{"formula": "Cu6CrO8", "sg": "Fm-3m", "case": "element: Cr", "xc": "harmonic phonons (r²SCAN+U, with PBEsol+U's Born charges)", "r2SCAN+U rms vibrational amplitude of Cr per Cartesian direction at 0 K [Å]": 0.0385, "r2SCAN+U rms vibrational amplitude of Cr per Cartesian direction at 298 K [Å]": 0.066}